DFT results

PET-OMat-S (machine-learned potential) gives Sc2AlN3 (space group I4/mmm) a unit cell volume of 128.1 Å³ and a number of atoms in the cell of 12.
DFT-PBE gives Ta5WPt2 (space group P-4m2) a unit cell volume (Z = 1) of 137.8 Å³ and a volume per atom of 17.23 Å³.
r²SCAN+rVV10 predicts that Y2SnSiTe6 (space group Cmc21) has a unit cell volume of 1393 Å³, a number of formula units Z of 4 and a volume per atom of 34.83 Å³.
DFT-r2SCAN gives tau-boride Hf3Ni20B6 a unit cell volume (Z = 4) of 1182 Å³.
DFT-PBE gives VWC (space group Pmn21) a unit cell volume (Z = 2) of 70.61 Å³.
DFT-PBEsol gives BaIrAgH6 (space group F-43m) a unit cell volume of 419.0 Å³ and a number of atoms in the cell of 36.
DFT-PBEsol predicts that CsPt2Te3 (space group R-3m) has a unit cell volume (hexagonal axes) of 1167 Å³ and a number of atoms in the cell of 36.
HSE06+D3(BJ) gives Hf2ZrS5Se (space group Cm) a unit cell volume (18 atoms) of 391.0 Å³.
DFT-PBEsol predicts that Sr2ZnP2 (space group I4/mmm) has a unit cell volume (Z = 2) of 286.9 Å³.
DFT-r2SCAN predicts that K2Pt2In (space group Immm) has a unit cell volume of 264.7 Å³ and a number of formula units Z of 2.
DFT-PBEsol gives Cu2HgGeSTe3 (space group Cm) a unit cell volume (Z = 2) of 411.1 Å³ and a volume per atom of 25.69 Å³.
DFT-HSE06 predicts that Ba2AuCu (space group Fm-3m) has a unit cell volume (16 atoms) of 515.6 Å³ and a volume per atom of 32.23 Å³.
DFT-r2SCAN gives Mg2SbN3 (space group C2/m) a unit cell volume of 256.8 Å³ and a number of formula units Z of 4.
DFT-r2SCAN gives GdOs2B2 (space group Fddd) a unit cell volume of 588.0 Å³ and a number of atoms in the cell of 40.
DFT-r2SCAN gives Ba2NH (space group R-3m) a unit cell volume (hexagonal axes, 12 atoms) of 288.1 Å³ and a volume per atom of 24.01 Å³.
PET-OMAD-S (machine-learned potential) predicts that TaTi3Si3Ge (space group Pm) has a unit cell volume (8 atoms) of 118.8 Å³ and a volume per atom of 14.85 Å³.